{"compound": "MgZn2SeTe2", "space_group": "No. 156", "method": "PET-OMat-S (machine-learned potential)", "lowest optical phonon frequency at Γ (imaginary shown as negative) [cm^-1]": 36.05}
{"compound": "La2PdIrIn4 intermetallic", "space_group": "No. 38", "method": "PET-OMAD-S (machine-learned potential)", "lowest optical phonon frequency at Γ (imaginary shown as negative) [cm^-1]": 55.13}